formula, symmetry, case, functional, remark, result
zinc blende Si0.5Ge0.5, -, "H interstitial (H(i)), alloy in an ordered configuration", DFT-HSE06, -, metastable transition level above valence band (+1/0) 0.80 eV; metastable transition level below conduction band (+1/0) 0.30 eV; metastable transition level above valence band (0/-1) 0.19 eV; metastable transition level below conduction band (0/-1) 0.91 eV
monoclinic ZrO2, P21/c, Si on Zr's site next to Ta on Zr's site, DFT-r2SCAN, -, metastable transition level above valence band (+1/0) 3.99 eV; metastable transition level above valence band (0/-1) 4.00 eV
rutile tin dioxide, P4_2/mnm, C substituting for O (CO), DFT-r2SCAN, C_O(+4) may not be converged; the host may rearrange around C_O(+4), metastable transition level above valence band (+5/+4) 0.00 eV; metastable transition level above valence band (+4/+3) 1.01 eV
cubic scandium oxide, Ia-3, Mg substituting for Sc complexed with the Sc vacancy (MgSc–VSc), DFT-r2SCAN, -, metastable transition level above valence band (-1/-2) 1.60 eV; metastable transition level above valence band (-2/-3) 1.04 eV
zinc-blende InP, F-43m, C on P's site next to Zn on In's site, DFT-HSE06, -, metastable transition level above valence band (+1/0) 0.27 eV; metastable transition level below conduction band (+1/0) 1.08 eV
α-quartz silica, -, C substituting for O complexed with Ga substituting for Si (CO–GaSi), DFT-r2SCAN, C_O–Ga_Si(+3) can rearrange into a lower defect; C_O–Ga_Si(+3) may not be converged; C_O–Ga_Si can rearrange into a lower defect; the host may rearrange around C_O–Ga_Si(+3), metastable transition level above valence band (+3/+2) 1.31 eV
alpha-alumina, -, C substituting for Al complexed with N substituting for O (CAl–NO), DFT-r2SCAN, -, metastable transition level above valence band (+3/+2) 0.45 eV; metastable transition level above valence band (+2/+1) 0.49 eV; metastable transition level above valence band (+1/0) 0.57 eV; metastable transition level above valence band (0/-1) 4.89 eV; metastable transition level above valence band (-1/-2) 4.10 eV
zinc oxide (ZnO), -, N substituting for O (NO), DFT-HSE06, the host may rearrange around N_O(+3), metastable transition level above valence band (+3/+2) 0.79 eV; metastable transition level below conduction band (+3/+2) 1.74 eV
wurtzite GaN, P63mc, O on N's site next to interstitial N, DFT-HSE06, O_N–N_i(-2) has rearranged away from the named sites, metastable transition level above valence band (-1/-2) 2.05 eV; metastable transition level below conduction band (-1/-2) 1.15 eV
monoclinic gallium oxide, -, Mg substituting for Ga complexed with S substituting for O (MgGa–SO), DFT-HSE06, Mg_Ga–S_O(+5) has rearranged away from the named sites; Mg_Ga–S_O(+5) may not be converged, metastable transition level above valence band (+5/+4) 2.40 eV; metastable transition level below conduction band (+5/+4) 1.78 eV
anatase titanium dioxide, -, Al substituting for Ti complexed with N substituting for O (AlTi–NO), DFT-r2SCAN, the host may rearrange around Al_Ti–N_O(0), metastable transition level above valence band (+1/0) 2.27 eV; metastable transition level above valence band (0/-1) 1.15 eV
zircon-type ZrSiO4, -, N substituting for O complexed with N substituting for O (NO–NO), DFT-HSE06, the host may rearrange around N_O–N_O(+3), metastable transition level above valence band (+3/+2) 2.04 eV; metastable transition level below conduction band (+3/+2) 4.41 eV
ZnTe, F-43m, Al on Zn's site next to a vacancy of Te, DFT-HSE06, Al_Zn–v_Te can rearrange into a lower defect, metastable transition level above valence band (+3/+2) 0.43 eV; metastable transition level below conduction band (+3/+2) 1.80 eV; metastable transition level above valence band (+2/+1) 0.38 eV; metastable transition level below conduction band (+2/+1) 1.86 eV